DFT results

At the r2SCAN level, CuNb2Sb3 (space group P-4m2) shows a softest optical mode frequency at q = 0 (negative if unstable) of 90.17 cm⁻¹.

At the r2SCAN level, TiS2 (space group Pca21) (on the lattice of HfS2) shows a softest optical mode frequency at q = 0 (negative if unstable) of -38.92 cm⁻¹.

At the SevenNet-0 (machine-learned potential) level, trichromium silicide (space group Fm-3m, cubic) (+1.6% uniaxial strain along [001]) shows a softest optical mode frequency at q = 0 (negative if unstable) of 26.53 cm⁻¹.

According to PET-MAD-S 1.6 (machine-learned potential), ordered Rb0.5Na0.5SnCl3 (space group R3, rhombohedral) has a softest optical mode frequency at q = 0 (negative if unstable) of 43.00 cm⁻¹.

At the PBEsol level, AgCoP (space group F-43m, cubic) (on the lattice of RhCoP) shows a softest optical mode frequency at q = 0 (negative if unstable) of 239.3 cm⁻¹.

At the HSE06 level, CaScNi2Ga2 (space group P-3m1, trigonal) shows a softest optical mode frequency at q = 0 (negative if unstable) of 92.02 cm⁻¹.

According to r2SCAN, Mg4VSbAs6 (space group Cm) has a softest optical mode frequency at q = 0 (negative if unstable) of 45.43 cm⁻¹.

At the HSE06 level, ZnCo2In (space group P4/mmm, tetragonal) shows a softest optical mode frequency at q = 0 (negative if unstable) of 111.3 cm⁻¹.

According to rVV10, carbon dioxide (space group P42/mnm, tetragonal) (at 4 GPa) has a softest optical mode frequency at q = 0 (negative if unstable) of 146.8 cm⁻¹.

At the r2SCAN level, YScSn2 (space group Amm2, orthorhombic) shows a softest optical mode frequency at q = 0 (negative if unstable) of 72.30 cm⁻¹.

According to GFN1-xTB (tight binding), InAl3P3Bi (space group P3m1, trigonal) (at 1.5 GPa) has a softest optical mode frequency at q = 0 (negative if unstable) of 18.64 cm⁻¹.

At the r2SCAN level, AgMn2InTe4 (space group I-42m, tetragonal) (+1.5% biaxial strain in the (001) plane) shows a softest optical mode frequency at q = 0 (negative if unstable) of 38.75 cm⁻¹.

According to vdW-DF-C09, Sr3AlO (space group Pm-3m, cubic) has a softest optical mode frequency at q = 0 (negative if unstable) of 84.30 cm⁻¹.

According to PBEsol, RbRhTe2 (space group R-3m, rhombohedral) has a softest optical mode frequency at q = 0 (negative if unstable) of 62.95 cm⁻¹.

At the r²SCAN+D3(BJ) level, Zr2SnPtSe8 (space group P3m1) (+2% biaxial strain in the (0001) plane) shows a softest optical mode frequency at q = 0 (negative if unstable) of 16.64 cm⁻¹.

According to PET-OMat-S (machine-learned potential), TiTaSi2 (space group P2/m, monoclinic) has a softest optical mode frequency at q = 0 (negative if unstable) of -92.23 cm⁻¹.